Calculated properties

r2SCAN+U gives Ni₂Cr₂O₇ [C2/m, monoclinic] a unit cell volume of 251.9 Å³ and a number of formula units Z of 2.
PBEsol gives AlGa₃N₂As₂ [Fmm2, orthorhombic] a unit-cell volume of 519.0 Å³, a number of formula units Z of 4 and a volume per atom of 16.22 Å³.